Calculated properties

We ran r2SCAN on Sc5Cu2Sb [I4/mcm] and found that its reflectivity (450 nm) is 34 %, its reflectivity (550 nm) is 43 %, its reflectivity (633 nm) is 49 % and its reflectivity (650 nm) is 50 %.

When intermetallic FeCoRh₂ [I4̄m2] is calculated with r2SCAN, the reflectivity (450 nm) is 66 %, the reflectivity (550 nm) is 66 %, the reflectivity (633 nm) is 65 % and the reflectivity (650 nm) is 64 %.

We ran r2SCAN on intermetallic Ca₃Pd₂Ag₃ [P6̄2m] and found that its reflectivity (450 nm) is 47 %, its reflectivity (550 nm) is 62 %, its reflectivity (633 nm) is 63 % and its reflectivity (650 nm) is 62 %.

When intermetallic Mg₂Ir₃Ga₂ [R3̄m] is calculated with r2SCAN, the reflectivity (450 nm) is 55 %, the reflectivity (550 nm) is 63 %, the reflectivity (633 nm) is 65 % and the reflectivity (650 nm) is 65 %.

We ran r2SCAN on the palladium zinc sulfide Pd₈Zn₂S [Immm] and found that its reflectivity (450 nm) is 52 %, its reflectivity (550 nm) is 58 %, its reflectivity (633 nm) is 58 % and its reflectivity (650 nm) is 58 %.

When Y2MnGaC [P4/mmm] is calculated with r2SCAN, the reflectivity (450 nm) is 49 %, the reflectivity (550 nm) is 51 %, the reflectivity (633 nm) is 48 % and the reflectivity (650 nm) is 48 %.

We ran r2SCAN on intermetallic ScZnAl₂ [P4/mmm] and found that its reflectivity (450 nm) is 59 %, its reflectivity (550 nm) is 60 %, its reflectivity (633 nm) is 55 % and its reflectivity (650 nm) is 54 %.

We ran r2SCAN on intermetallic LaMg₂PtAu [I4mm] and found that its reflectivity (450 nm) is 46 %, its reflectivity (550 nm) is 65 %, its reflectivity (633 nm) is 65 % and its reflectivity (650 nm) is 63 %.

When Sc4BiSb2Se [P2/m] is calculated with r2SCAN, the reflectivity (450 nm) is 41 %, the reflectivity (550 nm) is 40 %, the reflectivity (633 nm) is 40 % and the reflectivity (650 nm) is 40 %.

We ran r2SCAN on intermetallic Sr₄Mg₃Ag₂ [C2/m] and found that its reflectivity (450 nm) is 63 %, its reflectivity (550 nm) is 71 %, its reflectivity (633 nm) is 72 % and its reflectivity (650 nm) is 73 %.

When the titanium silver silicide Ti₄AgSi₄ [C2/m] is calculated with r2SCAN, the reflectivity (450 nm) is 43 %, the reflectivity (550 nm) is 49 %, the reflectivity (633 nm) is 51 % and the reflectivity (650 nm) is 51 %.

We ran r2SCAN on Pt3GeSi2 [P21/m] and found that its reflectivity (450 nm) is 46 %, its reflectivity (550 nm) is 49 %, its reflectivity (633 nm) is 49 % and its reflectivity (650 nm) is 50 %.

When the strontium scandium platinum germanide Sr₂ScPt₄Ge₃ [P4̄m2] is calculated with r2SCAN, the reflectivity (450 nm) is 42 %, the reflectivity (550 nm) is 45 %, the reflectivity (633 nm) is 44 % and the reflectivity (650 nm) is 44 %.

We ran r2SCAN+rVV10 on the magnesium platinum selenide MgPtSe₂ [Immm] and found that its reflectivity (450 nm) is 40 %, its reflectivity (550 nm) is 39 %, its reflectivity (633 nm) is 33 % and its reflectivity (650 nm) is 33 %.

When intermetallic YSc₄Zn₅ [P4/mmm] is calculated with r2SCAN, the reflectivity (450 nm) is 46 %, the reflectivity (550 nm) is 48 %, the reflectivity (633 nm) is 49 % and the reflectivity (650 nm) is 50 %.

When intermetallic Pd₃AuBi [P2₁/m] is calculated with r2SCAN, the reflectivity (450 nm) is 51 %, the reflectivity (550 nm) is 59 %, the reflectivity (633 nm) is 62 % and the reflectivity (650 nm) is 62 %.

We ran r2SCAN on InZr₄C₂Se [P6̄m2] and found that its reflectivity (450 nm) is 38 %, its reflectivity (550 nm) is 50 %, its reflectivity (633 nm) is 50 % and its reflectivity (650 nm) is 50 %.

When SrSbAs [Pm] is calculated with r2SCAN+rVV10, the reflectivity (450 nm) is 44 %, the reflectivity (550 nm) is 39 %, the reflectivity (633 nm) is 43 % and the reflectivity (650 nm) is 43 %.

When intermetallic Ca₂Ni₂Al₃ [C2/m] is calculated with r2SCAN, the reflectivity (450 nm) is 48 %, the reflectivity (550 nm) is 50 %, the reflectivity (633 nm) is 52 % and the reflectivity (650 nm) is 53 %.

When La6In2NF [Fm-3m] is calculated with r2SCAN+rVV10, the reflectivity (450 nm) is 57 %, the reflectivity (550 nm) is 55 %, the reflectivity (633 nm) is 63 % and the reflectivity (650 nm) is 63 %.

When Y2NiPt4Si3 [P-4m2] is calculated with r2SCAN, the reflectivity (450 nm) is 40 %, the reflectivity (550 nm) is 50 %, the reflectivity (633 nm) is 51 % and the reflectivity (650 nm) is 53 %.

When intermetallic Sr₃ScIn₄ [P4/mmm] is calculated with r2SCAN, the reflectivity (450 nm) is 55 %, the reflectivity (550 nm) is 58 %, the reflectivity (633 nm) is 59 % and the reflectivity (650 nm) is 59 %.

We ran r2SCAN on Sr3Al3Ge2 [Cmcm] and found that its reflectivity (450 nm) is 47 %, its reflectivity (550 nm) is 44 %, its reflectivity (633 nm) is 45 % and its reflectivity (650 nm) is 45 %.

When Cu₂GeS₃ [P31m] is calculated with r2SCAN, the reflectivity (450 nm) is 29 %, the reflectivity (550 nm) is 33 %, the reflectivity (633 nm) is 32 % and the reflectivity (650 nm) is 32 %.

We ran r2SCAN on intermetallic Co₂Ga₅ [P6₃/mmc] and found that its reflectivity (450 nm) is 46 %, its reflectivity (550 nm) is 47 %, its reflectivity (633 nm) is 51 % and its reflectivity (650 nm) is 51 %.

When intermetallic Sc₂HfPt₃ [Immm] is calculated with r2SCAN, the reflectivity (450 nm) is 46 %, the reflectivity (550 nm) is 52 %, the reflectivity (633 nm) is 55 % and the reflectivity (650 nm) is 56 %.

We ran r2SCAN on intermetallic Au₆AlBi [P4/mmm] and found that its reflectivity (450 nm) is 62 %, its reflectivity (550 nm) is 68 %, its reflectivity (633 nm) is 74 % and its reflectivity (650 nm) is 74 %.

We ran r2SCAN on the hafnium niobium germanide Hf₂NbGe [P4/mmm] and found that its reflectivity (450 nm) is 50 %, its reflectivity (550 nm) is 49 %, its reflectivity (633 nm) is 52 % and its reflectivity (650 nm) is 53 %.

We ran r2SCAN on intermetallic ThAg₅ [F4̄3m] and found that its reflectivity (450 nm) is 54 %, its reflectivity (550 nm) is 56 %, its reflectivity (633 nm) is 62 % and its reflectivity (650 nm) is 63 %.

When intermetallic ScZn₄Ga [P6/mmm] is calculated with r2SCAN, the reflectivity (450 nm) is 61 %, the reflectivity (550 nm) is 61 %, the reflectivity (633 nm) is 65 % and the reflectivity (650 nm) is 66 %.

When Os₂GdGeSi [I4mm] is calculated with r2SCAN, the reflectivity (450 nm) is 39 %, the reflectivity (550 nm) is 40 %, the reflectivity (633 nm) is 38 % and the reflectivity (650 nm) is 38 %.

When the nickel palladium telluride Ni₂PdTe₂ [C2/c] is calculated with r2SCAN, the reflectivity (450 nm) is 45 %, the reflectivity (550 nm) is 52 %, the reflectivity (633 nm) is 60 % and the reflectivity (650 nm) is 61 %.